Simulation summary

Calculations on a vacant Cd site (VCd) in Mg<sub>2</sub>Cd<sub>2</sub>Te<sub>3</sub>Se (#5) (in the growth that favours it most) with r²SCAN+rVV10 with HSE06 band edges (remark: further charges may be stable) yield a formation energy for E<sub>F</sub> in the middle of the band gap of 1.56 eV.
Calculations on C8H14N2O7S2 (P2/c) with r²SCAN with spin–orbit coupling yield a VB spin splitting of 0.00 meV, a linear-in-k valence-band spin-splitting parameter of 0.00 eV Å, a conduction band spin-splitting energy of 0.00 meV and a linear spin-splitting coefficient of the conduction band of 0.00 eV Å.